Computed values

La4As3Se [No. 47]
functional: r2SCAN+rVV10
volume of the conventional unit cell: 232.6 Å³
number of atoms in the cell: 8